DFT results

intermetallic FeCo7 (P4/mmm) by PET-OMat-S (machine-learned potential) => unit cell volume (Z = 1) 87.78 Å³
intermetallic TaVSn (I4mm) by r²SCAN => unit cell volume (Z = 2) 104.4 Å³, volume per atom 17.40 Å³
Cl1 Ir1 Te1 (P3m1) by LDA => unit cell volume 66.29 Å³, number of atoms in the cell 3
NaMgH3 (Pnma) by r²SCAN => volume of the conventional unit cell 219.4 Å³, number of formula units Z 4, volume per atom 10.97 Å³
Ag2 Cd1 Se4 Si1 (I-4) by PBEsol => cell volume V 400.5 Å³, number of atoms in the cell 16, volume per atom 25.03 Å³
cobalt palladium germanide (CoPd3Ge2) (P-62m) by r²SCAN => cell volume 259.7 Å³, number of formula units Z 3
ZrSSe (P3m1) by PBE+D3(BJ) => unit-cell volume 139.8 Å³, number of formula units Z 2
Ca2ZnMoN4 (I-4) by r²SCAN => unit cell volume (Z = 2) 237.9 Å³
intermetallic GaAl (R-3m) by LDA => unit cell volume (hexagonal axes, 6 atoms) 98.08 Å³, volume per atom 16.35 Å³
ErIn(BO3)2 (R-3) by r²SCAN => unit cell volume (hexagonal axes) 330.0 Å³, number of atoms in the cell 30, volume per atom 11.00 Å³
C16H10N2 (P21/c) by r2SCAN+D4 => cell volume V 561.1 Å³, number of atoms in the cell 56
As3 Ga8 P1 Sb4 (R3m) by r²SCAN => cell volume V (hexagonal axes) 1221 Å³, number of formula units Z 3, volume per atom 25.43 Å³
Pb3 Se2 Sn3 Te4 (C2/m) by LDA => unit-cell volume (24 atoms) 710.8 Å³, volume per atom 29.61 Å³
trüstedtite (trinickel tetraselenide) by SevenNet-0 (machine-learned potential) => cell volume (56 atoms) 987.0 Å³
intermetallic Mn2Fe3Co2 (C2/m) by PBEsol => cell volume 150.6 Å³, number of formula units Z 2, volume per atom 10.76 Å³
LiGaH4 (P-43m) by r2SCAN+rVV10 => volume of the unit cell 65.34 Å³, number of atoms in the cell 6
RbC8 (Fddd) by r2SCAN+rVV10 => unit cell volume 947.5 Å³, number of formula units Z 8
Al4 As2 P1 Sb1 (I-4) by GFN1-xTB (tight binding) => unit cell volume 357.3 Å³, number of formula units Z 2
radium samarium tantalum oxide (Ra2SmTaO6) (Fm-3m) by r²SCAN => unit cell volume 644.0 Å³, number of atoms in the cell 40
intermetallic VCr8 (I4/mmm) by PET-OMat-S (machine-learned potential) => unit cell volume 210.9 Å³, number of formula units Z 2
Ge1 Sn1 Te2 (R3m) by HSEsol => unit cell volume (hexagonal axes, 12 atoms) 346.2 Å³, volume per atom 28.85 Å³
Ag1 Cu2 P1 Se4 (I-42m) by HSE06+D3 => conventional cell volume (Z = 2) 335.0 Å³
Al2 O5 Si1 (Pnnm) by HSE06 => conventional cell volume (32 atoms) 341.8 Å³
intermetallic Re2AgGa (P4/mmm) by PET-OMat-S (machine-learned potential) => conventional cell volume (4 atoms) 61.39 Å³, volume per atom 15.35 Å³